Computed values

Ba3Cr2O8 [R-3m]
functional: PBE+U
spin moment of chromium: 0.77 μB